[PBE+U] GeFe4O7 in P3, #143: volume of the unit cell = 271.0 Å³, number of atoms in the cell = 24, volume per atom = 11.29 Å³
[GGA-PBEsol] W6IrNi in Pm-3, #200: conventional cell volume (Z = 1) = 119.6 Å³
[r²SCAN] K3Sn(B12Br12)Br3 in R3: volume of the unit cell (hexagonal axes, Z = 3) = 2593 Å³
[r²SCAN] LuBeF5 in I212121: unit cell volume (Z = 4) = 363.4 Å³
[PET-OMat-S (machine-learned potential)] V4CrFe in P4/mmm, #123: unit cell volume = 74.90 Å³, number of formula units Z = 1
[GGA-PBEsol] Cu3TaSe3S in R3m, #160: conventional cell volume (hexagonal axes) = 513.7 Å³, number of atoms in the cell = 24
[r²SCAN] YPd2P2 in I4/mmm, #139: unit cell volume (10 atoms) = 164.5 Å³
[GGA-PBEsol] Zr2VReGe2 in P-4m2, #115: unit cell volume (Z = 1) = 99.71 Å³, volume per atom = 16.62 Å³
[PBE0] Ba4Mg3(CO3)6(C2O4) in C2, #5: unit cell volume (Z = 2) = 932.4 Å³
[GGA-PBEsol] GeZrO3 in Amm2, #38: volume of the conventional unit cell = 141.7 Å³, number of atoms in the cell = 10, volume per atom = 14.17 Å³
[r²SCAN+rVV10] NaCuTe2 in P21/c, #14: cell volume (Z = 4) = 419.5 Å³
[SevenNet-l3i5 (machine-learned potential)] ZrN in P63/mmc: unit cell volume = 49.16 Å³, number of formula units Z = 2